Calculated properties

1. monoclinic O9 Ti7 [C2/m, No. 12]: r²SCAN+U cell volume V (32 atoms) 348.8 Å³
2. trigonal C1 Ge4 Sn3 [P3m1, No. 156]: SevenNet-0 (machine-learned potential) (remark: doubtful: it relaxed to a cell whose proportions differ from the given one's by over 8%) unit cell volume 191.8 Å³, number of formula units Z 1
3. Ge3TeSe2 [P3m1]: HSE06+D3 cell volume V (Z = 1) 146.0 Å³, volume per atom 24.33 Å³
4. CuAgAl2O4 [P2/m]: PBEsol unit cell volume 83.41 Å³, number of formula units Z 1
5. tetragonal F1 K1 O2 Tc1 [I4_1/amd, No. 141]: r²SCAN+rVV10 volume of the unit cell 581.2 Å³, number of formula units Z 8
6. orthorhombic As1 B10 N8 P1 [C222, No. 21]: GFN1-xTB (tight binding) unit cell volume (Z = 2) 285.0 Å³
7. trigonal Cu4 Si3 Sr3 Y2 [P-3m1, No. 164]: r²SCAN unit cell volume (Z = 1) 299.0 Å³
8. tetragonal Al2 Ti1 W5 [P-4m2, No. 115]: r²SCAN unit cell volume (Z = 1) 123.3 Å³, volume per atom 15.41 Å³